Calculated properties

amorphous SiO2/largely crystalline HfO2 with a layer of Sr-Zr oxide containing 50% Sr and 50% Zr by r2SCAN with HSE06's opening (remark: a learned potential made the glass) -> computed VBM-to-CBM gap of the slab 4.839 eV
amorphous SiO2/largely crystalline HfO2 with a layer of Mg-Ca oxide containing 75% Mg and 25% Ca by r2SCAN with HSE06's opening (remark: a learned potential made the glass) -> computed VBM-to-CBM gap of the slab 4.943 eV